DFT results

Ag6Cu6Sb4SeS12 in I-43m / DFT-r2SCAN / η of the EFG at S: 0.07 / S NQCC (absolute value): 17.5 MHz / highest S NQR frequency: 8.76 MHz
AgIn3Sc12 in P4/mmm, no. 123 / DFT-r2SCAN / D_calc: 4.51 g/cc
I6Na2PuRb in R3, no. 146 / r²SCAN+rVV10 / electron DOS mass mde: 16 m₀ / conduction-band effective DOS at 300 K: 1.6e+21 cm⁻³ / gap to the next-higher conduction band in the same spin channel: 0.01 eV / energy offset to the CBM of the other spin channel: 1.72 eV / hole DOS mass mdh: 19 m₀ / valence-band effective DOS at 300 K: 2.1e+21 cm⁻³
C7H6CuN4 in Cmcm, no. 63 / r²SCAN+rVV10 / average Cu Bader charge: 1.08 e / average C Bader charge: 0.26 e / average N Bader charge: -0.81 e / average H Bader charge: 0.06 e
V0.5Ta1.5GaC in P6_3/mmc, no. 194, substitutionally disordered alloy / DFT-r2SCAN / ΔE_mix: 13.6 meV/atom / Ω (regular solution model): 0.145 eV per shared site / D_calc: 11.53 g/cc / excess volume over the linear Vegard interpolation between end members: 0.7 %
C2H5ClN6PbS in P2_1/c, no. 14 / r²SCAN+rVV10 / C11: 43.9 GPa / C12: 20.3 GPa / C13: 22.2 GPa / C22: 46.3 GPa / C23: 7.5 GPa / C33: 45.2 GPa
AsCaIrO6 in P-31c, no. 163 / DFT-HSE06 / theoretical minimum vertical gap between the valence and conduction bands: 1.43 eV
CaCs2O7V2 in P2_1/c, no. 14 / DFT-r2SCAN / conduction-band effective mass: 19.00 m₀
AgPd2Sc4 in R-3m, no. 166 / PET-OMat-S (machine-learned potential) / volume: 21 Å^3/atom
Ge0.743Pb0.257Te in R3m, random alloy / r²SCAN+rVV10 / ΔE_mix: 25.7 meV/atom / Ω (regular solution model): 0.269 eV per shared site / D_calc: 6.64 g/cc / excess volume over the linear Vegard interpolation between end members: 1.8 %
BaGe2YZn2 in P-3m1, no. 164 / DFT-r2SCAN / maximum ρλ over the transport axes: 45.9 ×10⁻¹⁶ Ω m²
L12 Ni3Pt / SevenNet-l3i5 (machine-learned potential) / Voigt–Reuss–Hill shear modulus: 76.64 GPa / VRH Young's modulus: 205.2 GPa / second-order elastic constant C11: 279.5 GPa / second-order elastic constant C12: 178.8 GPa / second-order elastic constant C44: 101.6 GPa / νH: 0.339
BaPd2Sr2 in P4/mbm, no. 127 / DFT-r2SCAN / g(EF): 0.25 per eV per atom
Cs2H6LiMn in P-3, no. 147 / DFT-HSE06 (remark: doubtful) / theoretical max. energy gap near EF: 2.812 eV
Ti2V2Ni in I4/mmm / DFT-r2SCAN (remark: The state that began with all its spins parallel has lost its moments, and lies 1.8 meV per spin above this order in r2SCAN, which is far less than parallel spins do in the model. So its spins don't follow the model, and none of these values can be relied on) / paramagnetic Curie temperature θp: -294 K
C4NTi4W in R-3m, no. 166 / DFT-r2SCAN / formation energy from the elements: -1.0 eV atom⁻¹